{"compound": "Ti₃AlN(111)/SrSn(010) junction", "method": "r²SCAN+rVV10", "work of separation [J/m²]": 1.48, "shortest distance across [Å]": 2.95, "contact potential [eV]": 2.50}
{"compound": "Cu2Mn(AsO4)2", "space_group": "P-1", "method": "r²SCAN+U", "net magnetic moment [μB/atom]": 0.00}
{"compound": "weberite calcium pyroantimonate", "system": "vacant O site, 8h position, fractional coordinates 0, 0.09, 0.27", "method": "r²SCAN with HSE06 band edges", "remark": "further charges may be stable", "emission width at 300 K (hole capture at charge 0) [eV]": 0.70}
{"compound": "InAl₃As₄", "space_group": "P4̄3m", "system": "In-on-Al antisite defect, at the defect's most favorable μ limit", "method": "r²SCAN with HSE06 band edges", "formation energy with Fermi level at valence band top (charge 0) [eV]": 0.03}
{"compound": "MgMnIn₄Se₈", "space_group": "R3m", "system": "temp. 300 K", "method": "r²SCAN+rVV10", "lattice thermal conductivity within one 100 nm grain (a) [W/(m K)]": 1.5, "lattice thermal conductivity within one 100 nm grain (b) [W/(m K)]": 1.5, "lattice thermal conductivity within one 100 nm grain (c) [W/(m K)]": 1.5}
{"compound": "monoclinic Y2O3", "space_group": "C2/m", "system": "at 600 K", "method": "DFT-r2SCAN", "lattice thermal conductivity [W/(m K)]": 2.5, "isotopically pure lattice thermal conductivity [W/(m K)]": 2.5, "lattice thermal conductivity in 100 nm grains [W/(m K)]": 2.1, "lattice thermal diffusivity [mm²/s]": 0.87, "isochoric heat capacity [MJ/(m³ K)]": 2.85, "heat capacity weighted anharmonic linewidth percent of frequency": 8.0}
{"compound": "Rb7K5O6", "space_group": "Amm2", "method": "r²SCAN+rVV10", "electron density of states mass [m_e]": 0.40, "effective density of conduction states at 300 K [per cm³]": 6.4e+18, "distance to the next conduction band [eV]": 0.83, "hole mass [m_e]": 6.9, "hole density of states mass [m_e]": 15, "effective density of valence states at 300 K [per cm³]": 1.4e+21}
{"compound": "Ag₂HgSnS₂TeSe", "space_group": "P1", "method": "DFT-HSE06", "formation energy [eV/atom]": -0.30}
{"compound": "Ba2Ru2Ge2N", "space_group": "C2/m", "method": "DFT-r2SCAN", "resistivity times mean free path along worst axis [×10⁻¹⁶ Ω m²]": 66.9}
{"compound": "C15H16N2O5", "space_group": "P21", "method": "r²SCAN+rVV10", "electron mass (along b) [m_e]": 32}
{"compound": "La₅GaTe₈", "space_group": "I4̄", "method": "HSE06+SOC", "undoped Seebeck coefficient (a, 900 K) [μV/K]": 54, "undoped Seebeck coefficient (c, 900 K) [μV/K]": -812}
{"compound": "chlorine", "space_group": "Cmce", "method": "DFT-HSE06", "theoretical band gap [eV]": 4.30}
{"compound": "RbPSe6", "space_group": "Pca21", "method": "r²SCAN0", "formation energy [eV/atom]": -0.45}
{"compound": "(100)-oriented Mg₄CdV₃F₁₆ surface", "space_group": "Imm2", "method": "r²SCAN+U", "surface energy [J/m2]": 0.69}
{"compound": "ZnBeSe2", "space_group": "Pna21", "system": "(100) surface, ending in ZnBeSe2 over ZnBeSe2", "method": "DFT-r2SCAN", "outer atoms move out from slab middle (Se) [Å]": 0.14, "outer atoms move out from slab middle (Be) [Å]": -0.54, "outer atoms move out from slab middle (Zn) [Å]": -0.49}
{"compound": "ZrS₂IBr", "space_group": "P1̄", "system": "atomically thin sheet, 2-layer stack", "method": "rev-vdW-DF2", "cleavage energy [J/m2]": 0.23}
{"compound": "chalcopyrite BeGeAs₂", "method": "DFT-r2SCAN", "mean electron effective mass [m_e]": 0.37}
{"compound": "TaTi₃Mo₄", "space_group": "Pmmm", "method": "PET-OMat-S (machine-learned potential)", "lowest optical phonon at the zone centre (negative if imaginary) [cm⁻¹]": 75.50}
{"compound": "K3ErCl6", "space_group": "P21/c", "method": "r²SCAN+rVV10", "hydrostatic bulk modulus [GPa]": 20.1}
{"compound": "Ba2Bi2O2Te3", "space_group": "C2/m", "method": "DFT-r2SCAN", "formation energy [eV/atom]": -1.57}
{"compound": "Ge₃Sn₃Si₂", "space_group": "Cm", "method": "DFT-r2SCAN", "volume [Å³/atom]": 26.2}
{"compound": "NH₄AlGeO₄", "space_group": "Pna2₁", "method": "DFT-r2SCAN", "shear modulus [GPa]": 22, "Young's modulus [GPa]": 58}
{"compound": "KCo₂Te₂", "space_group": "Cmmm", "system": "double counting: fixed, bands: r2scan, kelvin: 600, wavelength: 5000", "method": "r²SCAN+DMFT at 600 K with no U on the anions and a fixed double counting, paramagnetic, from the conductivity under 0.5 eV", "remark": "as a metal, which may be false", "plasma energy of the conductivity under 0.5 eV by DMFT [eV]": 2.48}
{"compound": "NbVW", "space_group": "P3m1", "method": "DFT-PBEsol", "resistivity times mean free path, ρλ (mean over directions) [10⁻¹⁶ Ω m²]": 5.766, "resistivity times mean free path, ρλ (in the basal plane) [10⁻¹⁶ Ω m²]": 5.734, "resistivity times mean free path, ρλ (along c) [10⁻¹⁶ Ω m²]": 5.833, "Poisson's ratio (Hill average)": 0.389, "longitudinal speed of sound in a polycrystal [km/s]": 5.055, "transverse speed of sound in a polycrystal [km/s]": 2.158}
{"compound": "VMoB3", "space_group": "Cmcm", "method": "DFT-r2SCAN", "unscreened plasma energy of free electrons [eV]": 5.18, "least unscreened plasma energy over polarisations [eV]": 3.65, "plasmonic quality −ε1/ε2 at 633 nm": 0.15, "sunlight absorbed by an opaque piece [%]": 34, "daylight through a 10 nm film [%]": 19, "width of hyperbolic range [eV]": 0.00}
{"compound": "IrAg8", "space_group": "I4/mmm", "system": "(411) surface", "method": "DFT-r2SCAN", "work function [eV]": 4.38}
{"compound": "Ag2CrInO4", "space_group": "C2/m", "method": "DFT-PBEsol", "remark": "not the ground state", "lattice constant a [Å]": 5.393, "lattice constant b [Å]": 3.126, "lattice constant c [Å]": 12.43, "density [g/cm³]": 7.079, "mean distance to the nearest neighbour [Å]": 2.059, "β of the conventional cell [°]": 90.20}
{"compound": "Gd0.875Y0.125VO3", "space_group": "Pnma", "system": "random alloy", "method": "r²SCAN+U", "mean sizes of spin moments in atomic spheres (Gd) [μB]": 6.84, "mean sizes of spin moments in atomic spheres (V) [μB]": 1.52}
{"compound": "MgAgCl₃", "space_group": "P2₁/m", "method": "DFT-PBEsol", "energy relative to the R-3 structure [meV/atom]": 5.19}
{"compound": "Ca₄RhPt", "space_group": "C2/c", "method": "DFT-r2SCAN", "shear modulus [GPa]": 18.4, "Young's modulus [GPa]": 48.0, "Poisson ratio": 0.30, "density [g/cm³]": 4.72, "hydrostatic bulk modulus [GPa]": 40.2, "universal anisotropy index": 1.2}
{"compound": "Rb2AsOF5", "space_group": "I4mm", "system": "-0.5% biaxial strain in the (110) plane", "method": "DFT-PBEsol", "lowest optical phonon at the zone centre (negative if imaginary) [cm⁻¹]": 47.04, "mean electronic relative permittivity": 2.134, "long-wavelength refractive index (mean over directions)": 1.461}
{"compound": "SnGe2Te3", "space_group": "Cm", "method": "perturbation theory (r²SCAN)", "electronic permittivity, as AMSET was given it": 39.1}